DFT results

B–C glass (44 at.% B and 56 at.% C, 2.501 g/cm3) was studied in r2SCAN+rVV10 (remark: a learned potential made the glass), where its amorphous limit of thermal conductivity (Cahill–Pohl) at 300 K equals 1.9 W/m-K, its Cahill-Pohl lower limit to the thermal conductivity at high T equals 4.0 W/m-K, its longitudinal wave velocity equals 12.7 km s⁻¹ and its transverse sound speed cT equals 7.43 km s⁻¹. Within r2SCAN+rVV10, Zr0.51Ba0.28Ti0.21Ox glass (remark: a learned potential made the glass) is found to have an amorphous limit of thermal conductivity (Cahill–Pohl) at 300 K of 0.85 W/m-K, a Cahill-Pohl lower limit to the thermal conductivity at high T of 0.95 W/m-K, a longitudinal wave velocity of 5.01 km s⁻¹ and a transverse sound speed cT of 2.60 km s⁻¹.